Calculated properties

1. NbCoNiAl [P-43m]: PBEsol+DMFT electronic specific heat coefficient 21.292 mJ/(mol K²)